| Compound | Space group | System | Functional | Result |
|---|---|---|---|---|
| Gd3SbO3 | C2/m | - | r2SCAN | net magnetic moment 0.00 μB per atom |
| ordered Ge0.4Si0.6 | I4_1 | neutral Li interstitial, Ge-rich environment, 40 atoms per supercell | PET-OMAD-S (machine-learned potential) | formation energy -0.03 eV |
| alpha-platinic oxide | P6_3mc | - | r2SCAN+rVV10 | hole mass (in the ab plane) 4.0 m_e; hole mass (along c) 4.4 m_e |
| Sn2CuIrMg4 | P-6m2 | - | PET-OMAD-S (machine-learned potential) | lowest optical phonon at the zone centre (negative if imaginary) 59.04 cm⁻¹ |